Q: What does r²SCAN give for Ba2MgZn4In3 [P-4m2]?
A: The mean Bader basin volume V_Bader of Ba is 28.4 Å3, the mean Bader basin volume V_Bader of Mg is 10.2 Å3, the mean Bader basin volume V_Bader of Zn is 24.9 Å3 and the mean Bader basin volume V_Bader of In is 29.7 Å3.

Task: estimate the HSE result for FrRbSb3 [Fmmm, no. 69].
Answer: computed energy gap 0.34 eV

Task: estimate the GGA-PBEsol result for TaNbMo4 [P-3m1, no. 164].
Answer: lowest q = 0 optical phonon frequency ν_opt (minus sign if imaginary) 161.2 cm^-1

Q: What does r2SCAN+rVV10 give for RbBiH2F8 [P-1]?
A: The H 1s PDOS per atom integrated over occupied states is 0.2, the normalized first moment of the occupied H 1s projected density of states about the VBM is -4.90 eV, the F 2p PDOS per atom integrated over occupied states is 5.6 and the normalized first moment of the occupied F 2p projected density of states about the VBM is -1.33 eV.

Q: What does r²SCAN give for YMoRu [Imma]?
A: The Y-4d N(EF) per eV per Y atom is 0.52, the Mo-4d N(EF) per eV per Mo atom is 0.94 and the Ru-4d N(EF) per eV per Ru atom is 0.87.

Q: What does r2SCAN+rVV10 give for HgSn2As2 [R-3m, no. 166]?
A: The density is 7.70 g/cm3.

Task: estimate the r²SCAN result for Sc8CAs3Te4 [R-3m, no. 166].
Answer: bulk modulus B0 84 GPa

Task: estimate the r2SCAN+rVV10 result for the (101) surface of BaP4Te2 [Pnma, no. 62] (outermost layer a half layer of Te, subsurface Ba).
Answer: outward relaxation of surface Te atoms relative to the slab center 0.00 Å

Q: What does GGA-PBEsol give for Zr2PdN [R3m] (on the lattice of Ti2PdN)?
A: The mean density of states in a window of roughly ±0.2 eV centred on EF is 0.412 states/eV per atom, the mean magnitude of the group velocity on the Fermi surface is 4.279 10⁵ m/s, the isotropically averaged Drude plasma energy is 4.231 eV, the basal-plane Drude plasma energy ħω_p is 4.895 eV, the c-axis unscreened plasma energy is 2.402 eV and the direction-averaged ρλ is 14.72 10⁻¹⁶ Ω m².

Task: estimate the r2SCAN+rVV10 result for non-crystalline AlYSiBOxNy (Al:Y:Si:B = 47:26:14:13, O:N = 68:32) (remark: a learned potential made the glass).
Answer: harmonic specific heat at 500 K 0.782 J g⁻¹ K⁻¹ and harmonic specific heat at 600 K 0.824 J g⁻¹ K⁻¹

Q: What does r2SCAN+rVV10 with HSE06 band edges give for F at the S position in Se2S [C2, no. 5]?
A: The (+1/0) defect level above the top of the valence band is 0.39 eV, the (+1/0) defect level below the bottom of the conduction band is 1.66 eV, the (0/−1) defect level above the top of the valence band is 1.08 eV and the (0/−1) defect level below the bottom of the conduction band is 0.97 eV.

Task: estimate the r²SCAN result for CdScS2 [R-3m, no. 166] (same cell size and shape as MgScS2).
Answer: product of resistivity and electron mean free path in the ab plane 16.87 10⁻¹⁶ Ω m² and bulk resistivity × MFP, c direction 17.89 10⁻¹⁶ Ω m²

Q: What does r2SCAN+U give for Li4NiCo3(PO4)4 [Pm]?
A: The E above hull is 0.0 meV per atom and the density is 3.79 g/cm3.

Task: estimate the r²SCAN result for CaHfH4 [I41/amd].
Answer: imaginary part of the interband dielectric function averaged over 800–2500 nm 10.6, mean absorption cross section per unit volume of a small sphere in water at wavelengths from 700 to 1350 nm 15.8 μm² per μm³ and mean absorption cross section per unit volume of a small sphere in water at wavelengths from 400 to 700 nm 21.5 μm² per μm³

Task: estimate the r²SCAN result for BaMn2PN [Cmcm, no. 63].
Answer: net magnetization 0.00 μB/atom

Task: estimate the r2SCAN+rVV10 result for Cs4Ca3Cl10 [I4/mmm, no. 139].
Answer: avg. Bader charge (Cs) 0.88 e, avg. Bader charge (Ca) 1.58 e and avg. Bader charge (Cl) -0.83 e

Q: What does r2SCAN+rVV10 give for C9H11ClN4 [P-1, no. 2]?
A: The Pugh's ratio B/G is 2.69, the vl is 3.34 km s⁻¹, the transverse speed of sound is 1.67 km s⁻¹, the vm is 1.87 km s⁻¹, the Debye temperature is 261 K and the glass limit of κ_lat is 0.82 W m⁻¹ K⁻¹.

Task: estimate the r²SCAN result for the (01-11) surface of CsK2Sc(PO4)2 [P-3m1, no. 164] (outermost layer a half layer of CsO2, subsurface K).
Answer: occupied surface-state energy relative to the VBM 0.47 eV and mean tensile surface stress (τ11 + τ22)/2 1.4 N/m

Task: estimate the r²SCAN result for Rh3WO8 [Immm].
Answer: volume per atom 10.7 A^3/atom

Q: What does r2SCAN+rVV10 give for Ba3Al2Te6 [C2/c]?
A: The mean Bader basin volume V_Bader of Ba is 30.0 Å3, the mean Bader basin volume V_Bader of Al is 7.9 Å3 and the mean Bader basin volume V_Bader of Te is 49.9 Å3.

Q: What does r²SCAN give for Sr2AgCuO4 [P4/mmm, no. 123] (at a temperature of 300 K) (remark: metallic, and in good metals electrons carry most of the heat; the lattice part leaves out scattering by electrons, so may be too high)?
A: The κph is 5.0 W m⁻¹ K⁻¹, the isotopically pure lattice thermal conductivity is 5.0 W m⁻¹ K⁻¹, the lattice thermal conductivity at a crystallite size of 100 nm is 4.0 W m⁻¹ K⁻¹, the phononic thermal diffusivity is 1.9 mm²/s, the heat capacity at constant volume (Cv) is 2.58 MJ/(m³ K) and the heat-capacity-weighted mean anharmonic linewidth relative to frequency (%) is 3.2.

Task: estimate the r2SCAN+U result for Na2Ni(CO3)(SO4) [P21/m, no. 11].
Answer: E_f -1.77 eV per atom

Task: estimate the WC result for Ba2Sr3Pt [C2/m, no. 12].
Answer: volume per atom 43.9 A^3/atom

Q: What does r2SCAN+rVV10 give for a film of P21/c La2SiO5 (010) on F-43m ScPdSb (100)?
A: The work of separation is 0.99 J/m^2, the shortest interatomic distance across the interface is 2.00 Å and the interface dipole Δ is -1.32 eV.